Task: estimate the r²SCAN result for Ca3La2Rh2 in C2/m, monoclinic.
Answer: Fermi-level DOS projected onto Ca 3d orbitals (per eV per Ca atom) 0.31, Fermi-level DOS projected onto La 5d orbitals (per eV per La atom) 0.60, Fermi-level DOS projected onto La 4f orbitals (per eV per La atom) 0.037 and Fermi-level DOS projected onto Rh 4d orbitals (per eV per Rh atom) 0.13

Task: estimate the PET-OMat-S (machine-learned potential) result for VIr3 in I4/mmm, tetragonal.
Answer: isotropic shear modulus μ (Hill approximation) 191.8 GPa, Hill Young's modulus EH 479.2 GPa, single-crystal elastic constant C11 489.3 GPa, single-crystal elastic constant C12 241.5 GPa, single-crystal elastic constant C13 219.3 GPa and single-crystal elastic constant C33 527.3 GPa

Q: What does r2SCAN with HSE06 band edges give for a Cl-for-O substitution in Sr2In2O5 in C2/m, monoclinic (2a position (0, 0, 0), optimal growth conditions for forming this defect) (remark: further charges may be stable)?
A: The energy of formation for net charge 0 with the electron chemical potential at the VBM is 2.67 eV.

Q: What does HSE06 give for Be8Hg2Po7Te3 in P1?
A: The theoretical smallest direct band-gap energy Eg,dir is 1.98 eV and the theoretical band gap in the presence of spin-orbit coupling is 1.28 eV.

Q: What does r²SCAN give for LaScGe3 in P6_3/mmc, hexagonal?
A: The atomic volume is 22 Å3/atom.

Q: What does v2-sregTM give for a neutral Sn-on-Ni antisite (next to 4 Cu, 4 Ni and 4 Sn) in Ni3Cu3Sn2 in Pmmm, orthorhombic (32 atoms per supercell)?
A: The N(E) within ~0.4 eV of EF is 0.456 states/eV per atom.

Q: What does r2SCAN+rVV10 give for C6H12CaO12Zn in C2/c?
A: The modulus of elasticity in shear is 15.7 GPa, the modulus of elasticity is 40.8 GPa, the Poisson ratio (ν) is 0.30, the volumetric mass density is 2.23 g/cc, the bulk modulus (K) is 30.3 GPa and the elastic anisotropy index Aᵁ is 1.5.

Q: What does r²SCAN give for Y10RuCd3 in P6_3/mmc, hexagonal?
A: The per-atom electron population of the occupied Y(4d) states is 2.1, the Y 4d-band center vs. EF (occupied states) is -1.19 eV, the per-atom electron population of the occupied Ru(4d) states is 7.6, the Ru 4d-band center vs. EF (occupied states) is -2.22 eV, the per-atom electron population of the occupied Cd(4d) states is 9.9 and the Cd 4d-band center vs. EF (occupied states) is -8.77 eV.